Calculated properties

## hexagonal trititanium aluminide [P6_3/mmc], Al and Ti on each other's sites, charge: 0
DFT (r2SCAN) results
total energy change on exchanging the positions of two nearby atoms: 0.96 eV

## cubic NiFe7 [Im-3m], Fe and Ni on each other's sites, charge: 0
DFT (r2SCAN) results
total energy change on exchanging the positions of two nearby atoms: 0.02 eV

## orthorhombic calcium scandate [Pnma], Ca and Sc on each other's sites, charge: 0
DFT (r2SCAN) results
total energy change on exchanging the positions of two nearby atoms: 1.70 eV

## hexagonal ordered WSe0.5S1.5 [P-6m2], S and Se on each other's sites, charge: 0
r2SCAN+rVV10 results
total energy change on exchanging the positions of two nearby atoms: -0.13 eV

## Mn3Fe8Si5 [Pm-3m], Mn and Si on each other's sites, charge: 0
DFT (r2SCAN) results
total energy change on exchanging the positions of two nearby atoms: -0.01 eV